First-principles data

PdGa5 [P-62m] by PBEsol => directionally averaged bare plasma frequency 7.345 eV, ab-plane unscreened plasma frequency 7.779 eV, unscreened plasma frequency along c 6.388 eV, (ρλ)_avg over directions 9.698 10⁻¹⁶ Ω m², ρ0λ within the basal plane 8.981 10⁻¹⁶ Ω m², ρλ along the c-axis 11.54 10⁻¹⁶ Ω m²
Nb3MoRu2 [P4/mmm] by r2SCAN => directionally averaged bare plasma frequency 3.741 eV, ab-plane unscreened plasma frequency 3.940 eV, unscreened plasma frequency along c 3.306 eV, (ρλ)_avg over directions 14.08 10⁻¹⁶ Ω m², ρ0λ within the basal plane 12.80 10⁻¹⁶ Ω m², ρλ along the c-axis 17.60 10⁻¹⁶ Ω m²